Calculated properties

Within r2SCAN's bands fitted to HSE06's (with spin-orbit coupling), Ag2HgSnTe4 (I-4) is found to have a band gap of the bands used, in HSE06 with spin-orbit coupling, negative for an overlap of 0.29 eV.

ZrOTe (P4/nmm) (temperature: 900, bands: hse06, doping: 21) was studied in r2SCAN's bands fitted to HSE06's (with spin-orbit coupling), where its band gap of the bands used, in HSE06 with spin-orbit coupling, negative for an overlap equals 1.03 eV.